r2SCAN+U+rVV10 predicts that MnInO(AsO4) (C2/c) has a conventional cell volume (64 atoms) of 833.9 Å³. DFT (PBE) predicts that BiTaNbGe2Sb (Imm2) has a unit-cell volume (Z = 4) of 489.4 Å³. DFT (PBEsol) predicts that Mg2Hg4SSe5 (P3m1) has a unit cell volume (Z = 1) of 329.0 Å³. PET-MAD-S 1.6 (machine-learned potential) predicts that CdMgTe2 (P3m1) has a unit-cell volume of 137.9 Å³, a number of atoms in the cell of 4 and a volume per atom of 34.48 Å³. DFT (r2SCAN) predicts that NaHfZrN3 (C2/m) has a unit-cell volume of 306.2 Å³ and a number of atoms in the cell of 24. HISS predicts that Hf4NbMoC6 (C2/m) has a unit-cell volume (24 atoms) of 280.0 Å³. DFT (r2SCAN) predicts that SrCaLi2Sn2 (P-3m1) has a unit cell volume of 162.5 Å³ and a number of formula units Z of 1. SevenNet-0+D3(BJ) (machine-learned potential) predicts that Al2PAs (R3m) has a volume of the conventional unit cell (hexagonal axes) of 257.7 Å³ and a number of formula units Z of 3. DFT (r2SCAN) predicts that LiSr2PuO6 (P2_1/c) has a unit-cell volume (Z = 2) of 270.2 Å³. AM05 predicts that fcc Ti has a unit cell volume (4 atoms) of 66.83 Å³. PET-OMat-S (machine-learned potential) predicts that Ge4Bi3SbSe10 (Pm) has a unit-cell volume of 509.4 Å³ and a number of formula units Z of 1. DFT (r2SCAN) predicts that SrB6O4N4 (C2) has a volume of the unit cell (30 atoms) of 317.1 Å³ and a volume per atom of 10.57 Å³. DFT (PBE) predicts that AlB2-type VB2 has a conventional cell volume (3 atoms) of 23.63 Å³. r2SCANh predicts that CsGdCdSe3 (Cmcm) has a cell volume (24 atoms) of 780.7 Å³ and a volume per atom of 32.53 Å³. r2SCAN+D3(BJ) gives Sb4As2S3Se6 (P-1) a unit-cell volume of 378.1 Å³ and a number of formula units Z of 1. HSE06+D3 predicts that C6H7BrO3 (P1) has a cell volume of 171.3 Å³ and a number of formula units Z of 1.